Computed values

| Crystal | Symmetry | System | Method | Result |
|---|---|---|---|---|
| MnZnSnSe4 | Imma | - | r2SCAN | density of states within about 0.4 eV of the Fermi energy 0.210 states/eV per atom; spin polarization near the Fermi level 45.78 %; maximum site-projected spin moment 4.418 μ_B |
| Mo2Cu3Ni3 | P-6m2 | - | MS-B86bl | density of states within about 0.4 eV of the Fermi energy 1.117 states/eV per atom |
| CFeY2 | Immm, orthorhombic | AFM stacking of FM (110) layers | r2SCAN | density of states within about 0.4 eV of the Fermi energy 0.544 states/eV per atom; maximum site-projected spin moment 2.257 μ_B; ΔE relative to the FM-initialized calculation -137.9 meV per Fe atom |
| TiCr2 | Fd-3m | Ru substituting for Cr, 1 in 16 | r2SCAN | density of states within about 0.4 eV of the Fermi energy 0.616 states/eV per atom |
| Ga2Ir3La3 | P2_1/m, monoclinic | - | r2SCAN+SOC | density of states within about 0.4 eV of the Fermi energy 0.627 states/eV per atom |
| Ge2Mg2Y | I4/mmm, tetragonal | - | LDA (VWN) | density of states within about 0.4 eV of the Fermi energy 0.414 states/eV per atom |
| Hf2SeS | P-3m1 | - | PBEsol | density of states within about 0.4 eV of the Fermi energy 0.329 states/eV per atom |
| CuSb2Ti5 | C2/c, monoclinic | iron-for-copper substitution (FeCu), on 1 of 4 sublattice sites | PBEsol | density of states within about 0.4 eV of the Fermi energy 1.170 states/eV per atom |